DFT results

CsLiCdO₂ (space group No. 156)
functional: r2SCAN
unit-cell volume: 84.71 Å³
number of formula units Z: 1

AsSBr (space group P21/m)
functional: r²SCAN+D3(BJ)
unit-cell volume (Z = 2): 153.1 Å³

V₃Co₄B₇ (space group No. 63)
functional: r2SCAN
unit-cell volume: 469.3 Å³
number of formula units Z: 4

YB6 (space group Pm-3m)
functional: PET-OMat-S (machine-learned potential)
unit-cell volume: 68.86 Å³
number of formula units Z: 1
volume per atom: 9.837 Å³

CaB₂S₄ (space group No. 161)
functional: r2SCAN
unit-cell volume (hexagonal axes): 2602 Å³
number of formula units Z: 18

IrRh₂Ga₃ (space group No. 123)
functional: PET-OMat-S (machine-learned potential)
unit-cell volume: 84.68 Å³
number of formula units Z: 1

RbNaNpBr6 (space group P-31c)
functional: r²SCAN+U
unit-cell volume: 715.5 Å³
number of formula units Z: 2

ordered Al₀.₂₅In₀.₇₅ (space group No. 194)
functional: HSE06
unit-cell volume (8 atoms): 196.3 Å³
volume per atom: 24.53 Å³